Calculated properties

CaMgNb2B8 (space group Immm) by DFT-PBEsol -> average volume per atom 9.8 Å3/atom
BPt2Y (space group P6222), CB electrons by r2SCAN + SOC (remark: The undoped crystal's own electrons and holes change the coefficient by 10 μV/K or more up to 10²⁰ per cm³ at 300 K, up to 10²¹ at 600 K and up to 10²¹ at 900 K, and the second set's often at heavier doping and lower temperature too. Those values hang on the overlap, and on giving electrons and holes the same relaxation time. r2SCAN can close a real gap. HSE06 gives these bands no gap) -> maximum power factor divided by relaxation time at 300 K 3.7 ×10¹⁰ W/(m K² s), maximum power factor divided by relaxation time at 600 K 12 ×10¹⁰ W/(m K² s), maximum power factor divided by relaxation time at 900 K 22 ×10¹⁰ W/(m K² s)
GeSi5Ti3 (space group I4mm) by DFT-r2SCAN -> crystallographic density Dx 4.554 g/cm3, average nearest-neighbor distance 2.638 Å, unit-cell edge length a 3.217 Å, unit-cell edge length c 25.14 Å, average nearest-neighbor distance at the 10-coordinate Ti site 2.703 Å
CdI4Li2 (space group I-4) by r2SCAN+rVV10 -> maximum phonon wavenumber 322 cm-1, highest zone-center longitudinal optical phonon frequency 322 cm-1, average phonon frequency ⟨ω⟩ 133 cm-1, Debye temperature from the first moment of the phonon density of states 255 K, widest gap in the phonon density of states 106 cm-1, energy of zero-point lattice vibrations 24.8 meV per atom
C16H13BrO4 (space group P-1) by DFT-HSE06 -> calculated Eg 3.50 eV
BP (space group P-6m2), -2% uniaxial strain along [1-100] by DFT (LDA) -> lowest zone-center optical phonon frequency (negative if imaginary) 40.13 cm-1
Ge9Pd25 (space group P-3) by DFT-r2SCAN -> formation energy from the elements -0.44 eV/atom
LaAu4Zn2 (space group I4/mmm) by DFT-r2SCAN -> free-carrier plasma frequency 5.24 eV, vF,rms 7.00 ×10⁵ m/s, ρ0 × λ 13.6 ×10⁻¹⁶ Ω m², ħω_p,min 5.08 eV, maximum plasma energy ħω_p 5.55 eV, ρλ product along the best axis 12.4 ×10⁻¹⁶ Ω m²
Co3Cu2Mo2Rh (space group C222) by DFT-r2SCAN -> calculated Eg 0.00 eV
CsCl-type RuSi (space group Pm-3m) by DFT-r2SCAN -> phonon free energy at 50 K 47 meV per atom, phonon free energy at 100 K 45 meV per atom, phonon free energy at 200 K 35 meV per atom, phonon free energy at 298 K 15 meV per atom, phonon free energy at 600 K -85 meV per atom, phonon free energy at 1000 K -277 meV per atom
LaWB4 (space group Pbam) by r2SCAN shifted to the HSE06 gap -> calculated absorption edge offset above Eg 0.15 eV, threshold energy for direct absorption of 10 per micrometer 0.95 eV, α_dir(589 nm) 45 per μm, photovoltaic efficiency limit of a 0.5 μm film from direct optical transitions 10.4 %
GaOTi2 (space group P63/mmc) by DFT (LDA) -> calculated Eg 0.00 eV
Sr2PdAuAs2 (space group P-6m2) by DFT-r2SCAN -> free-carrier plasma frequency 3.56 eV, vF,rms 7.78 ×10⁵ m/s, ρ0 × λ 30.4 ×10⁻¹⁶ Ω m², ħω_p,min 0.22 eV, maximum plasma energy ħω_p 4.36 eV, ρλ product along the best axis 20.3 ×10⁻¹⁶ Ω m²
Hg4Se6Si (space group Cc) by DFT-HSE06 -> calculated smallest valence-to-conduction band separation at the same k-point 0.75 eV, calculated band gap including spin-orbit coupling 0.66 eV
N4TaZr3 (space group Pmm2) by rVV10 (remark: doubtful: it includes the strain energy of another functional's geometry) -> formation energy from the elements -1.58 eV/atom
Co(NH3)3(CN)3 (space group R-3) by r2SCAN + SOC -> hole-band spin splitting 0.00 meV, valence-band linear Rashba/Dresselhaus spin-splitting coefficient 0.00 eV Å, SOC-induced conduction-band spin splitting 0.00 meV, conduction-band spin-splitting coefficient α 0.00 eV Å